HSE06+D3(BJ) gives an isolated sheet of Pt2Se10SnV2 (Cm) (2 layers) a computed band gap of 0.23 eV. r2SCAN meta-GGA gives AuGaMg6 (I4/mmm) a shear elastic modulus of 17.4 GPa, a Young's modulus of elasticity of 46.9 GPa, a Poisson's coefficient ν of 0.35, a ρ of 4.29 g/cm^3, a hydrostatic bulk modulus of 49.6 GPa and a Ranganathan–Ostoja-Starzewski anisotropy index of 8.7. r²SCAN+U predicts that Ca2CoO4 (P21/c) has a per-atom electron population of the occupied Co(3d) states of 6.7, a DOS-weighted average of E − E_VBM over occupied Co 3d states of -5.02 eV, a per-atom electron population of the occupied O(2p) states of 5.2 and a DOS-weighted average of E − E_VBM over occupied O 2p states of -1.99 eV. r²SCAN+U gives FO2W (C2/c) (at 300 K) a frequency below which phonons contribute 50% of κ_L in 100 nm grains of 105 cm^-1 and a frequency below which phonons contribute 90% of κ_L in 100 nm grains of 312 cm^-1. r2SCAN meta-GGA predicts that Co12Si7Zr2 (P-6) has an elastic constant C11 of 320 GPa, an elastic constant C12 of 154 GPa, an elastic constant C13 of 151 GPa, an elastic constant C33 of 299 GPa and an elastic constant C44 of 129 GPa. r²SCAN+rVV10 gives Se3YYb (Cmcm) an Yb-projected spin moment magnitude from a calculation with spin-orbit coupling of 0.54 Bohr magnetons. r²SCAN+rVV10 predicts that cubic AgBiBr6Cs2 (100) (top layer half a layer of Cs2Br2, then AgBiBr4) has an out-of-plane displacement of outer cesium atoms (positive away from the slab centre) of -0.46 Å and an out-of-plane displacement of outer bromine atoms (positive away from the slab centre) of 0.10 Å. BEEF-vdW gives TaNb3Ni2 (Fmm2) a ΔH_f of -0.16 eV per atom.